Computed values

Sr3Ag4Al4 (I-43m); r²SCAN (remark: elastically unstable); ρ$_{calc}$ 4.99 g/cc
Mn$_4$Ir$_2$GaSi (P$\bar{4}$m2); r²SCAN; E$_f$ -0.5 eV atom⁻¹
Mg$_{30}$CoCrO$_{32}$ (P4/mmm); r2SCAN+U; E$_{hull}$ 25 meV/atom; ρ$_{calc}$ 3.77 g/cc
Li3NiMn3O8 (P-1); r2SCAN+U; conduction-band effective mass 1.20 m_e
c-BN(110)/InGaAs$_2$(100) [zincblende (110)] stack; r2SCAN+rVV10 with HSE06 band edges; valence-band offset (film minus the substrate) -3.07 eV; conduction-band offset (film minus the substrate) 2.16 eV
CsSi(P$_2$O$_7$)F (P2$_1$), at 300 K; r²SCAN; median mean free path (MFP) of heat-conducting phonons 4.2 nm; median v$_g$ of heat-carrying phonons 2.2 km s⁻¹; median lifetime of heat-carrying phonons 1.8 ps
IrSI (Pmmn); r2SCAN+rVV10; m*$_{DOS}$,h 0.46 m_e; N$_v$ at 300 K 8e+18 cm^-3; splitting of the top two valence bands 0.71 eV
V$_5$S$_8$ (P$\bar{1}$); r²SCAN; elastic constant C$_{11}$ 130 GPa; elastic constant C$_{12}$ 33.1 GPa; elastic constant C$_{13}$ 34.1 GPa; elastic constant C$_{22}$ 127 GPa; elastic constant C$_{23}$ 28.4 GPa; elastic constant C$_{33}$ 134 GPa